Simulation summary

BaZr4Te8 (R-3m) was studied in a learned potential, harmonic, on a structure that the potential relaxed and DFT didn't, where its upper-to-lower edge frequency ratio of the lowest phonon band gap (machine-learning potential, 1 if no gap) equals 1.03, its zero-point energy from a machine-learned potential equals 21.4 meV per atom and its MLIP vibrational entropy S_vib at 298 K equals 562 J/(mol K). Si2 V1 W1 (#6) was studied in PET-OMat, harmonic, on a structure that the potential relaxed and DFT didn't, where its upper-to-lower edge frequency ratio of the lowest phonon band gap (machine-learning potential, 1 if no gap) equals 1, its zero-point energy from a machine-learned potential equals 47.5 meV per atom and its MLIP vibrational entropy S_vib at 298 K equals 97.2 J/(mol K). Nd2 Pb1 Pd1 (#14) was studied in PET-OMat, harmonic, on a structure that the potential relaxed and DFT didn't, where its upper-to-lower edge frequency ratio of the lowest phonon band gap (machine-learning potential, 1 if no gap) equals 1, its zero-point energy from a machine-learned potential equals 15.0 meV per atom and its MLIP vibrational entropy S_vib at 298 K equals 202.4 J/(mol K). Within a learned potential, harmonic, on a structure that the potential relaxed and DFT didn't, Pr1 Pt2 (#227) is found to have an upper-to-lower edge frequency ratio of the lowest phonon band gap (machine-learning potential, 1 if no gap) of 1, a zero-point energy from a machine-learned potential of 20.7 meV per atom and a MLIP vibrational entropy S_vib at 298 K of 128.7 J/(mol K). Within PET-MAD, harmonic, on a structure that the potential relaxed and DFT didn't, Ga1 Nb1 O3 (#7) is found to have an upper-to-lower edge frequency ratio of the lowest phonon band gap (machine-learning potential, 1 if no gap) of 1.08, a zero-point energy from a machine-learned potential of 62.4 meV per atom and a MLIP vibrational entropy S_vib at 298 K of 101.5 J/(mol K). Co2 Nb1 Si1 (#194) was studied in PET-MAD, harmonic, on a structure that the potential relaxed and DFT didn't, where its upper-to-lower edge frequency ratio of the lowest phonon band gap (machine-learning potential, 1 if no gap) equals 1.27, its zero-point energy from a machine-learned potential equals 43.7 meV per atom and its MLIP vibrational entropy S_vib at 298 K equals 100.8 J/(mol K). Within PET-MAD, harmonic, on a structure that the potential relaxed and DFT didn't, N5 W1 Y3 (#11) is found to have an upper-to-lower edge frequency ratio of the lowest phonon band gap (machine-learning potential, 1 if no gap) of 1.02, a zero-point energy from a machine-learned potential of 65.2 meV per atom and a MLIP vibrational entropy S_vib at 298 K of 182.7 J/(mol K). Cd1 S2 Zn1 (#115) was studied in a learned potential, harmonic, on a structure that the potential relaxed and DFT didn't, where its upper-to-lower edge frequency ratio of the lowest phonon band gap (machine-learning potential, 1 if no gap) equals 1.37, its zero-point energy from a machine-learned potential equals 36.9 meV per atom and its MLIP vibrational entropy S_vib at 298 K equals 128.8 J/(mol K). Within a learned potential, harmonic, on a structure that the potential relaxed and DFT didn't, S1 Se1 Si1 (#14) is found to have an upper-to-lower edge frequency ratio of the lowest phonon band gap (machine-learning potential, 1 if no gap) of 1.26, a zero-point energy from a machine-learned potential of 50.0 meV per atom and a MLIP vibrational entropy S_vib at 298 K of 84.0 J/(mol K). O7 Si2 W1 (#5) was studied in PET-MAD, harmonic, on a structure that the potential relaxed and DFT didn't, where its upper-to-lower edge frequency ratio of the lowest phonon band gap (machine-learning potential, 1 if no gap) equals 1, its zero-point energy from a machine-learned potential equals 88.6 meV per atom and its MLIP vibrational entropy S_vib at 298 K equals 168 J/(mol K). Within PET-OMat, harmonic, on a structure that the potential relaxed and DFT didn't, B1 Cr2 In1 S6 (#62) is found to have an upper-to-lower edge frequency ratio of the lowest phonon band gap (machine-learning potential, 1 if no gap) of 1.05, a zero-point energy from a machine-learned potential of 49.8 meV per atom and a MLIP vibrational entropy S_vib at 298 K of 247 J/(mol K). Cu1 F4 N1 O1 (#2) was studied in a learned potential, harmonic, on a structure that the potential relaxed and DFT didn't, where its upper-to-lower edge frequency ratio of the lowest phonon band gap (machine-learning potential, 1 if no gap) equals 1.11, its zero-point energy from a machine-learned potential equals 69.5 meV per atom and its MLIP vibrational entropy S_vib at 298 K equals 182.7 J/(mol K). C1 N4 Ti2 (#164) was studied in PET-MAD, harmonic, on a structure that the potential relaxed and DFT didn't, where its upper-to-lower edge frequency ratio of the lowest phonon band gap (machine-learning potential, 1 if no gap) equals 1.12, its zero-point energy from a machine-learned potential equals 96.9 meV per atom and its MLIP vibrational entropy S_vib at 298 K equals 105.7 J/(mol K). Within a learned potential, harmonic, on a structure that the potential relaxed and DFT didn't, Ni1 Si4 Ta11 (#2) is found to have an upper-to-lower edge frequency ratio of the lowest phonon band gap (machine-learning potential, 1 if no gap) of 1.53, a zero-point energy from a machine-learned potential of 36.3 meV per atom and a MLIP vibrational entropy S_vib at 298 K of 509 J/(mol K). Within PET-MAD, harmonic, on a structure that the potential relaxed and DFT didn't, Co1 Si2 Ta1 (#64) is found to have an upper-to-lower edge frequency ratio of the lowest phonon band gap (machine-learning potential, 1 if no gap) of 1.03, a zero-point energy from a machine-learned potential of 45.9 meV per atom and a MLIP vibrational entropy S_vib at 298 K of 100.8 J/(mol K). Within a learned potential, harmonic, on a structure that the potential relaxed and DFT didn't, rutile GeO2 (P42/mnm) is found to have an upper-to-lower edge frequency ratio of the lowest phonon band gap (machine-learning potential, 1 if no gap) of 1.03, a zero-point energy from a machine-learned potential of 87.9 meV per atom and a MLIP vibrational entropy S_vib at 298 K of 38.4 J/(mol K). Experiment gives it a standard entropy of 39.71 J/(mol K) (crII, 298.15 K). Within a learned potential, harmonic, on a structure that the potential relaxed and DFT didn't, Be2 C3 Ti2 (#166) is found to have an upper-to-lower edge frequency ratio of the lowest phonon band gap (machine-learning potential, 1 if no gap) of 1.01, a zero-point energy from a machine-learned potential of 97.7 meV per atom and a MLIP vibrational entropy S_vib at 298 K of 67.2 J/(mol K). Al1 Ga2 N3 (#36) was studied in a learned potential, harmonic, on a structure that the potential relaxed and DFT didn't, where its upper-to-lower edge frequency ratio of the lowest phonon band gap (machine-learning potential, 1 if no gap) equals 1.03, its zero-point energy from a machine-learned potential equals 86.6 meV per atom and its MLIP vibrational entropy S_vib at 298 K equals 81.6 J/(mol K). Nb1 Sn2 Ti1 (#6) was studied in PET-MAD, harmonic, on a structure that the potential relaxed and DFT didn't, where its upper-to-lower edge frequency ratio of the lowest phonon band gap (machine-learning potential, 1 if no gap) equals 1, its zero-point energy from a machine-learned potential equals 28.2 meV per atom and its MLIP vibrational entropy S_vib at 298 K equals 142.4 J/(mol K). Within a learned potential, harmonic, on a structure that the potential relaxed and DFT didn't, Be5 Ca1 N4 (#82) is found to have an upper-to-lower edge frequency ratio of the lowest phonon band gap (machine-learning potential, 1 if no gap) of 1, a zero-point energy from a machine-learned potential of 106.2 meV per atom and a MLIP vibrational entropy S_vib at 298 K of 91 J/(mol K). double perovskite barium manganese tungstate (Ba2MnWO6) (element: Mn) was studied in a learned potential, harmonic, on a structure that the potential relaxed and DFT didn't, where its upper-to-lower edge frequency ratio of the lowest phonon band gap (machine-learning potential, 1 if no gap) equals 1.03, its zero-point energy from a machine-learned potential equals 56.1 meV per atom, its MLIP vibrational entropy S_vib at 298 K equals 241 J/(mol K), its MLIP-predicted mean manganese phonon frequency equals 204 cm⁻¹ and its MLIP-predicted per-axis RMS thermal displacement of Mn atoms at 298 K equals 0.069 Å. Within a learned potential, harmonic, on a structure that the potential relaxed and DFT didn't, tetragonal yttrium pyrogermanate (Y2Ge2O7) is found to have an upper-to-lower edge frequency ratio of the lowest phonon band gap (machine-learning potential, 1 if no gap) of 1.22, a zero-point energy from a machine-learned potential of 72.7 meV per atom and a MLIP vibrational entropy S_vib at 298 K of 204 J/(mol K). Within PET-MAD, harmonic, on a structure that the potential relaxed and DFT didn't, C2 W3 (#38) is found to have an upper-to-lower edge frequency ratio of the lowest phonon band gap (machine-learning potential, 1 if no gap) of 1.89, a zero-point energy from a machine-learned potential of 62.3 meV per atom and a MLIP vibrational entropy S_vib at 298 K of 107.5 J/(mol K). Mn3 Ni2 O8 (#31) was studied in a learned potential, harmonic, on a structure that the potential relaxed and DFT didn't, where its upper-to-lower edge frequency ratio of the lowest phonon band gap (machine-learning potential, 1 if no gap) equals 1, its zero-point energy from a machine-learned potential equals 76.4 meV per atom and its MLIP vibrational entropy S_vib at 298 K equals 198 J/(mol K). Within PET-MAD, harmonic, on a structure that the potential relaxed and DFT didn't, Cu4 Mo1 O5 (#82) is found to have an upper-to-lower edge frequency ratio of the lowest phonon band gap (machine-learning potential, 1 if no gap) of 1.03, a zero-point energy from a machine-learned potential of 56.0 meV per atom and a MLIP vibrational entropy S_vib at 298 K of 287 J/(mol K). N4 Ti1 Zr2 (#12) was studied in PET-MAD, harmonic, on a structure that the potential relaxed and DFT didn't, where its upper-to-lower edge frequency ratio of the lowest phonon band gap (machine-learning potential, 1 if no gap) equals 1, its zero-point energy from a machine-learned potential equals 71.9 meV per atom and its MLIP vibrational entropy S_vib at 298 K equals 119.7 J/(mol K). Within PET-MAD, harmonic, on a structure that the potential relaxed and DFT didn't, Hf2 O6 Sn1 (#14) is found to have an upper-to-lower edge frequency ratio of the lowest phonon band gap (machine-learning potential, 1 if no gap) of 1, a zero-point energy from a machine-learned potential of 68.9 meV per atom and a MLIP vibrational entropy S_vib at 298 K of 168.3 J/(mol K). Within PET-MAD, harmonic, on a structure that the potential relaxed and DFT didn't, As4 Mg3 Sb2 (#8) is found to have an upper-to-lower edge frequency ratio of the lowest phonon band gap (machine-learning potential, 1 if no gap) of 1, a zero-point energy from a machine-learned potential of 29.9 meV per atom and a MLIP vibrational entropy S_vib at 298 K of 319.5 J/(mol K). LaCdAl (C2/m) was studied in a learned potential, harmonic, on a structure that the potential relaxed and DFT didn't, where its upper-to-lower edge frequency ratio of the lowest phonon band gap (machine-learning potential, 1 if no gap) equals 1.06, its zero-point energy from a machine-learned potential equals 25.7 meV per atom and its MLIP vibrational entropy S_vib at 298 K equals 116.7 J/(mol K). Within a learned potential, harmonic, on a structure that the potential relaxed and DFT didn't, C1 Hf1 In7 O32 V7 (#8) is found to have an upper-to-lower edge frequency ratio of the lowest phonon band gap (machine-learning potential, 1 if no gap) of 1.02, a zero-point energy from a machine-learned potential of 76.7 meV per atom and a MLIP vibrational entropy S_vib at 298 K of 898 J/(mol K). Within a learned potential, harmonic, on a structure that the potential relaxed and DFT didn't, As2 Ca2 Zn1 (#36) (element: Zn) is found to have an upper-to-lower edge frequency ratio of the lowest phonon band gap (machine-learning potential, 1 if no gap) of 1, a zero-point energy from a machine-learned potential of 29.4 meV per atom, a MLIP vibrational entropy S_vib at 298 K of 172.0 J/(mol K), a MLIP-predicted mean zinc phonon frequency of 137 cm⁻¹ and a MLIP-predicted per-axis RMS thermal displacement of Zn atoms at 298 K of 0.104 Å. Within a learned potential, harmonic, on a structure that the potential relaxed and DFT didn't, LiSiB (F-43m) is found to have an upper-to-lower edge frequency ratio of the lowest phonon band gap (machine-learning potential, 1 if no gap) of 1.02, a zero-point energy from a machine-learned potential of 89.8 meV per atom and a MLIP vibrational entropy S_vib at 298 K of 31.8 J/(mol K).